First-principles data

With PBE, we obtain for RbCu4S4(0001) (P-3m1) a γ_surf of 0.35 J/m^2.

Calculations on Re2Al(110) (I4/mmm) with PBE yield a γ_surf of 2.62 J/m^2.

Calculations on the (130) surface of YIr (Cmcm) with r²SCAN+rVV10 yield a γ_surf of 1.79 J/m^2.

With PBE, we obtain for CaC2-type LuC2(110) (I4/mmm) a γ_surf of 0.66 J/m^2.